## Ca1 Ge2 Pd1 Ru1 [I-4m2]
SCAN results
density of electronic states g(E) within roughly 0.4 eV on either side of the Fermi level: 0.359 states/eV per atom

## Ag2 Bi1 Ni6 Sb1 Sn4 [P1]
HSE06 hybrid DFT results
density of electronic states g(E) within roughly 0.4 eV on either side of the Fermi level: 0.335 states/eV per atom

## Sc4SbAsS2 [R-3m], 1 + 1 superlattice
DFT-LDA results
density of electronic states g(E) within roughly 0.4 eV on either side of the Fermi level: 0.446 states/eV per atom

## La1 Pd3 [P63/mmc]
optPBE-vdW results
density of electronic states g(E) within roughly 0.4 eV on either side of the Fermi level: 0.424 states/eV per atom

## Ag1 Sn1 Zn1 Zr1 [Pmmm], Cd-on-Sn substitution (CdSn), 1-in-8 replacement
DFT (PBEsol) results
density of electronic states g(E) within roughly 0.4 eV on either side of the Fermi level: 0.408 states/eV per atom

## HfPdGa [P-62c]
DFT (PBEsol) results
density of electronic states g(E) within roughly 0.4 eV on either side of the Fermi level: 0.433 states/eV per atom

## Ir1 Ta1 [Pmma], W-on-Ta substitution (WTa) (site 1 of 2), 1-in-12 replacement
r2SCAN meta-GGA results
density of electronic states g(E) within roughly 0.4 eV on either side of the Fermi level: 0.687 states/eV per atom

## Au1 Ni1 Pd6 [P4/mmm], antiferromagnetic order between adjacent (001) planes
r2SCAN meta-GGA results
density of electronic states g(E) within roughly 0.4 eV on either side of the Fermi level: 1.166 states/eV per atom
largest on-site spin moment: 1.085 μ_B
relative energy E_rel (FM-initialized state taken as zero): 13.26 meV per Ni atom